First-principles data

1. Cu3Si (P63/mmc): r2SCAN meta-GGA width of the hyperbolic range of photon energy 0.00 eV, chroma C* 8, lightness L* 76, redness a* -7, yellowness b* -4, least plasma energy over polarisations 7.21 eV
2. delafossite CoPtO2: r2SCAN meta-GGA width of the hyperbolic range of photon energy 1.01 eV, chroma C* 3, lightness L* 73, redness a* 3, yellowness b* -1, least plasma energy over polarisations 0.12 eV
3. Sr4TiTa3O12 (No. 229): r2SCAN meta-GGA width of the hyperbolic range of photon energy 0.00 eV, least plasma energy over polarisations 4.31 eV, ratio of the second-greatest to the greatest of the three principal plasma energies 1, contrast of the reflectance between polarisations at 633 nm 0 points, mean ε2 of the transitions between bands from 800 to 2500 nm 0.2
4. Zr4Co2In5 (No. 10): r2SCAN+rVV10 width of the hyperbolic range of photon energy 0.00 eV, chroma C* 1, lightness L* 77.6, redness a* 0.00, yellowness b* 1, least plasma energy over polarisations 1.42 eV
5. LaPdSn (P-62m): r2SCAN meta-GGA width of the hyperbolic range of photon energy 0.00 eV, chroma C* 4, lightness L* 77, redness a* 1, yellowness b* 3, least plasma energy over polarisations 1.67 eV
6. Ba8Pt5 (No. 38): r2SCAN meta-GGA width of the hyperbolic range of photon energy 0.00 eV, chroma C* 12, lightness L* 59, redness a* 11, yellowness b* -3, least plasma energy over polarisations 1.57 eV
7. BaPd (No. 63): r2SCAN meta-GGA width of the hyperbolic range of photon energy 0.00 eV, chroma C* 4, lightness L* 71, redness a* 0.00, yellowness b* 4, least plasma energy over polarisations 1.42 eV
8. wurtzite-stannite Ag2HgSnSe4: r2SCAN+rVV10 width of the hyperbolic range of photon energy 0.00 eV, chroma C* 4, lightness L* 60, redness a* 2, yellowness b* -4, share of sunlight that a flat surface absorbs 72 %